{"formula": "P2Se2S", "sg": "Cm", "xc": "HSE06", "theoretical energy band gap [eV]": 1.7}
{"formula": "tetragonal LaYAg₂", "sg": "P4/mmm", "xc": "r²SCAN", "E_form [eV/atom]": -0.3}
{"formula": "tetragonal TiVRh₄Ga₂", "sg": "P4/mmm", "xc": "PBE", "E_form [eV/atom]": -0.7}
{"formula": "cubic WReSb", "sg": "F4̄3m", "xc": "r²SCAN", "E_form [eV/atom]": 0.3}